First-principles data

[r2SCAN] 4H-ZnSe: bulk modulus = 65 GPa; vs experimental value: ZnSe (zincblende, F-43m): bulk modulus = 62.4 GPa
[r²SCAN+rVV10] InCr₂As₃ (Pmn2₁): volume = 20 Å³/atom
[r²SCAN+rVV10 shifted to the HSE06 gap] C₂₈H₁₈N₄O₂ (P-1): refractive index at long wavelengths = 1.96, electronic permittivity = 3.83, refractive index at 589 nm = 2.81, birefringence at long wavelengths = 0.560, birefringence at 589 nm = 2.301, onset of direct absorption at 1 per μm = 2.09 eV
[HSE06] A15 V₃Ge, substitutional Cd on the Ge site (Cd_{Ge}), 1 in 8 (remark: doubtful: it includes the strain energy of another functional's geometry): substitution energy = 3.1 eV
[r2SCAN] PtO₂ (Pa-3), +2.4% biaxial strain in the (111) plane: volume = 10 Å³/atom
[PBEsol] Fe₄VSc₃ (R-3m): calculated band gap = 0.0 eV
[r2SCAN] Cu₄TeSe₂S (I-4): interband ε2 (3 eV) = 2.2, interband ε2 (5 eV) = 3.0
[r²SCAN+rVV10] C6H8N2O2S (P-1): mean electron mass = 3.30 m_e
[r2SCAN] rutile WO2 (P42/mnm): density of states within about 0.2 eV of the Fermi level = 0.244 states/eV per atom, Drude plasma energy (mean over directions) = 4.028 eV, Drude plasma energy (in the basal plane) = 3.212 eV, Drude plasma energy (along c) = 5.296 eV, resistivity times mean free path, ρλ (mean over directions) = 17.87 10⁻¹⁶ Ω m², resistivity times mean free path, ρλ (in the basal plane) = 21.08 10⁻¹⁶ Ω m²
[r²SCAN+U] UV3O10 (P-1), (100) surface, ending in 2 O over O: outer atoms move out from slab middle (O) = -0.05 Å
[r2SCAN] TiCu₂Te₃ (Imm2): lowest optical phonon at the zone centre (negative if imaginary) = 42.42 cm⁻¹
[r2SCAN] amorphous Ni50Pd50 (remark: a learned potential made the glass; some cells are partly ordered): harmonic heat capacity (100 K) = 0.197 J/(g K), harmonic heat capacity (150 K) = 0.245 J/(g K), harmonic heat capacity (200 K) = 0.267 J/(g K), harmonic heat capacity (250 K) = 0.279 J/(g K), harmonic heat capacity (300 K) = 0.285 J/(g K), harmonic heat capacity (400 K) = 0.293 J/(g K)